Calculated properties

1. monoclinic MnPdTe₄ (C2/m): r²SCAN+rVV10 energy above hull 24 meV/atom, cohesive energy 3.34 eV/atom, states at Fermi level 0.39 per eV per atom, unenhanced Sommerfeld coefficient 5.58 mJ/(mol K²), density 7.33 g/cm³, formation energy with spin-orbit coupling -0.354 eV/atom
2. rhombohedral LaPd₅Sb (R-3): r2SCAN meta-GGA energy above hull 15 meV/atom, cohesive energy 4.54 eV/atom, states at Fermi level 0.31 per eV per atom, unenhanced Sommerfeld coefficient 5.18 mJ/(mol K²), density 10.1 g/cm³, formation energy with spin-orbit coupling -0.682 eV/atom
3. Sc8Zr4In (C2/m): r2SCAN meta-GGA energy above hull 90 meV/atom, cohesive energy 4.45 eV/atom, states at Fermi level 1.14 per eV per atom, unenhanced Sommerfeld coefficient 35.1 mJ/(mol K²), density 4.50 g/cm³
4. Mg10In6Ga (P-31m): r2SCAN meta-GGA energy above hull 59 meV/atom, cohesive energy 2.10 eV/atom, states at Fermi level 0.42 per eV per atom, unenhanced Sommerfeld coefficient 16.8 mJ/(mol K²), density 4.28 g/cm³
5. ThHfCo2H6 (R-3m): r2SCAN meta-GGA energy above hull 0.0 meV/atom, cohesive energy 4.06 eV/atom, states at Fermi level 0.07 per eV per atom, unenhanced Sommerfeld coefficient 1.6 mJ/(mol K²), density 9.63 g/cm³, formation energy with spin-orbit coupling -0.480 eV/atom
6. tetragonal CoIr₂Pt (P4mm): r2SCAN meta-GGA energy above hull 86 meV/atom, cohesive energy 6.15 eV/atom, states at Fermi level 1.01 per eV per atom, unenhanced Sommerfeld coefficient 9.52 mJ/(mol K²), density 19.26 g/cm³, formation energy with spin-orbit coupling 0.016 eV/atom
7. monoclinic Na₃PaNp₂Te₆ (C2/m): r²SCAN+rVV10 energy above hull 10 meV/atom, cohesive energy 4.17 eV/atom, states at Fermi level 0.45 per eV per atom, unenhanced Sommerfeld coefficient 12.7 mJ/(mol K²), density 6.59 g/cm³, formation energy with spin-orbit coupling -1.201 eV/atom
8. hexagonal SrCuAu (P-6m2): r2SCAN meta-GGA energy above hull 63 meV/atom, cohesive energy 3.52 eV/atom, states at Fermi level 0.34 per eV per atom, unenhanced Sommerfeld coefficient 2.40 mJ/(mol K²), density 8.11 g/cm³, formation energy with spin-orbit coupling -0.488 eV/atom
9. orthorhombic ErIrSi (Pnma): r2SCAN meta-GGA (remark: 4f levels left out) energy above hull 0.0 meV/atom, states at Fermi level 0.31 per eV per atom, unenhanced Sommerfeld coefficient 2.22 mJ/(mol K²), density 12.3 g/cm³, formation energy with spin-orbit coupling -1.190 eV/atom
10. orthorhombic Ti₂Co₂Sn (Cmmm): r2SCAN meta-GGA energy above hull 128 meV/atom, cohesive energy 4.68 eV/atom, states at Fermi level 0.60 per eV per atom, unenhanced Sommerfeld coefficient 7.05 mJ/(mol K²), density 7.12 g/cm³, formation energy with spin-orbit coupling -0.267 eV/atom
11. orthorhombic La₂EuRhPt₂Pb₃ (Amm2): r2SCAN meta-GGA energy above hull 0.0 meV/atom, cohesive energy 4.83 eV/atom, states at Fermi level 0.66 per eV per atom, unenhanced Sommerfeld coefficient 13.95 mJ/(mol K²), density 11.66 g/cm³, formation energy with spin-orbit coupling -0.896 eV/atom
12. orthorhombic Nb₃Co₃Ir₂ (Pmmm): r2SCAN meta-GGA energy above hull 81 meV/atom, cohesive energy 6.23 eV/atom, states at Fermi level 0.67 per eV per atom, unenhanced Sommerfeld coefficient 12.64 mJ/(mol K²), density 12.31 g/cm³, formation energy with spin-orbit coupling -0.265 eV/atom